Calculated properties

When γ-TiAl is calculated with LDA, the density of electronic states g(E) within roughly 0.2 eV on either side of the Fermi level is 0.909 states/eV per atom, the Fermi velocity averaged over the Fermi surface is 3.699 10⁵ m/s, the orientationally averaged unscreened plasma frequency is 4.924 eV, the ωp (basal plane) is 5.121 eV, the Drude ħω_p (c-axis component) is 4.506 eV and the ρ0λ averaged over transport directions is 8.594 10⁻¹⁶ Ω m².